First-principles data

- Li$_{4}$Pt$_{2}$PbSi [P$\bar{4}$m2, #115]: DFT-r2SCAN unit-cell volume (8 atoms) 117.3 Å³
- Nb$_{3}$Ir$_{4}$Ge$_{4}$ [Immm, #71]: SevenNet-l3i5 (machine-learned potential) conventional cell volume 357.7 Å³, number of atoms in the cell 22